MgNiSi (I4/mmm) was studied in r2SCAN, where its volume equals 14.9 A^3/atom.
inverse spinel CuFe2O4 (Imma) was studied in BLYP, where its volume equals 11.1 A^3/atom.
Within r2SCAN, ThVN3 (R3c) is found to have a volume of 11.9 A^3/atom.
Within r2SCAN+U, Li2PuO4 (Pnma) is found to have a volume of 11.4 A^3/atom.
Within r2SCAN+rVV10, Bi5ISr8 (I-4) is found to have a volume of 37.1 A^3/atom.
S2Se4Ti3 (P3m1) was studied in r2SCAN+D3(BJ), where its volume equals 20.9 A^3/atom.
Within r2SCAN, C3Zr4 (R-3m) is found to have a volume of 15.0 A^3/atom.
GaGeMn6 (P4/mmm) (under biaxial strain of +1% in the (100) plane) was studied in HSEsol (remark: doubtful), where its volume equals 15.7 A^3/atom.